Task: estimate the r²SCAN result for NiIr3 [I4/mmm].
Answer: plasma energy ħω_p 6.26 eV, root mean square (RMS) electron velocity on the Fermi surface 4.52 ×10⁵ m/s, ρλ 6.41 ×10⁻¹⁶ Ω m², smallest intraband plasma frequency 4.46 eV, largest principal plasma frequency 6.99 eV and ρ0λ along the best axis 5.38 ×10⁻¹⁶ Ω m²

Task: estimate the r²SCAN result for TaNb2B4 [Immm].
Answer: plasma energy ħω_p 5.78 eV, root mean square (RMS) electron velocity on the Fermi surface 7.07 ×10⁵ m/s, ρλ 10.9 ×10⁻¹⁶ Ω m², smallest intraband plasma frequency 5.38 eV, largest principal plasma frequency 6.34 eV and ρ0λ along the best axis 9.05 ×10⁻¹⁶ Ω m²